First-principles data

Crystal	Symmetry	Theory	Remark	Result
CrGe2	I4/mmm	SevenNet-0 (machine-learned potential)	-	unit-cell volume 86.90 Å³; number of formula units Z 2; volume per atom 14.48 Å³
HfAu₂	#139	LDA	-	unit-cell volume 104.8 Å³; number of formula units Z 2; volume per atom 17.46 Å³
K₂Sb₂SeS₃	#1	r2SCAN+rVV10	-	unit-cell volume 237.0 Å³; number of formula units Z 1
ZnHfN₂	#141	MS0	-	unit-cell volume 180.9 Å³; number of atoms in the cell 16
Zr₂TlC MAX phase	-	r²SCAN	-	unit-cell volume 148.4 Å³; number of atoms in the cell 8
CeO2	P42/mnm	PET-OMat-S (machine-learned potential)	-	unit-cell volume (6 atoms) 96.35 Å³
cubic double perovskite Ba₂ScOsO₆	-	r²SCAN	-	unit-cell volume (Z = 4) 542.8 Å³
CsPbP	#160	PBEsol	-	unit-cell volume (hexagonal axes) 310.2 Å³; number of atoms in the cell 9; volume per atom 34.46 Å³
Zn₃SSe₂	#156	PBE	-	unit-cell volume 134.6 Å³; number of formula units Z 1
InN	P-6m2	PBEsol	-	unit-cell volume 25.93 Å³; number of formula units Z 1; volume per atom 12.96 Å³
TiTaAg₂	#187	PET-OMAD-S (machine-learned potential)	-	unit-cell volume (Z = 1) 66.93 Å³
WBe₂C₂	#194	r²SCAN	-	unit-cell volume 80.70 Å³; number of atoms in the cell 10
HgI	#139	vdW-DF-cx	doubtful: it relaxed to a cell whose proportions differ from the given one's by over 8%	unit-cell volume 267.1 Å³; number of atoms in the cell 8
Pd₄GeTi	#187	PBEsol	-	unit-cell volume (6 atoms) 88.60 Å³
TaPt₂	#71	PBEsol	-	unit-cell volume 93.34 Å³; number of atoms in the cell 6; volume per atom 15.56 Å³
Cd₆S₃Se₂Te	#8	PET-OMat-S (machine-learned potential)	-	unit-cell volume (Z = 2) 694.9 Å³